We ran HSE06 on CVMo (space group P2/m, #10) and found that its volume of the conventional unit cell (Z = 2) is 68.39 Å³.

When Rb2HgSe (space group Fm-3m) is calculated with PET-MAD-S 1.6 (machine-learned potential), the volume of the conventional unit cell (16 atoms) is 567.2 Å³.

We ran r2SCAN+rVV10 on Na4Ra2SnAs4 (space group P61) and found that its volume of the conventional unit cell (66 atoms) is 2054 Å³ and its volume per atom is 31.12 Å³.

We ran HSEsol on TaSi2C3 (space group P3m1, #156) and found that its volume of the conventional unit cell is 68.59 Å³ and its number of atoms in the cell is 6.

When PuGa3 (space group Pm-3m, #221) is calculated with LDA, the volume of the conventional unit cell (Z = 1) is 71.27 Å³ and the volume per atom is 17.82 Å³.

When Hg3CrO4S2 (space group P21/c, #14) is calculated with r²SCAN, the volume of the conventional unit cell (Z = 4) is 749.6 Å³ and the volume per atom is 18.74 Å³.

When zinc dichloride (space group Fd-3m, #227) is calculated with r²SCAN, the volume of the conventional unit cell is 1030 Å³ and the number of atoms in the cell is 48.

When MnO2 (space group Fd-3m) is calculated with PBE+U, the volume of the conventional unit cell (Z = 16) is 557.8 Å³.

We ran PBEsol on Nb5Ru (space group P4/mmm, #123) and found that its volume of the conventional unit cell (6 atoms) is 100.6 Å³ and its volume per atom is 16.76 Å³.

When NiNb2O6 (space group P-421m) is calculated with MACE-MPA-0 (machine-learned potential), the volume of the conventional unit cell is 215.2 Å³ and the number of atoms in the cell is 18.

We ran PBEsol on ordered Zr0.5Ti0.5PtPd2 (space group P4/mmm, #123) and found that its volume of the conventional unit cell is 121.4 Å³ and its number of atoms in the cell is 8.

When Zr8SiCN6 (space group C2/m, #12) is calculated with PBEsol, the volume of the conventional unit cell is 409.3 Å³, the number of atoms in the cell is 32 and the volume per atom is 12.79 Å³.

We ran LDA on B3As2Sb (space group Imm2, #44) and found that its volume of the conventional unit cell is 178.9 Å³ and its number of atoms in the cell is 12.

We ran PBE on CuSbSeTe (space group P3m1) and found that its volume of the conventional unit cell (4 atoms) is 104.4 Å³.

When Na4(O2)3 (space group Cc, #9) is calculated with r²SCAN, the volume of the conventional unit cell (40 atoms) is 471.2 Å³.

When lead zirconium oxide (space group P4mm, #99) is calculated with LDA, the volume of the conventional unit cell is 69.47 Å³ and the number of formula units Z is 1.

We ran PBEsol on Cs2SrPb2Se4 (space group C2/m) and found that its volume of the conventional unit cell is 635.8 Å³ and its number of formula units Z is 2.

When Zn5Se4Te (space group R3m, #160) is calculated with LDA, the volume of the conventional unit cell (hexagonal axes) is 686.8 Å³ and the number of formula units Z is 3.

We ran PET-OMat-S (machine-learned potential) on NaAgClBr (space group R3m, #160) and found that its volume of the conventional unit cell (hexagonal axes, Z = 3) is 293.3 Å³ and its volume per atom is 24.45 Å³.

When Ba2ZrHfO6 (space group P4/mmm, #123) is calculated with PBEsol, the volume of the conventional unit cell is 144.4 Å³, the number of formula units Z is 1 and the volume per atom is 14.44 Å³.

We ran HSEsol on Zn24Be7SnTe32 (space group P-43m, #215) and found that its volume of the conventional unit cell (Z = 1) is 1724 Å³.

We ran PET-OMAD-S (machine-learned potential) on AuSbTe2 (space group R3m, #160) and found that its volume of the conventional unit cell (hexagonal axes, 12 atoms) is 316.0 Å³.

When C7F5N (space group Pc) is calculated with rVV10, the volume of the conventional unit cell is 326.5 Å³ and the number of atoms in the cell is 26.

We ran MACE-MPA-0 (machine-learned potential) on La2CuN3 (space group Immm) and found that its volume of the conventional unit cell is 181.5 Å³ and its number of formula units Z is 2.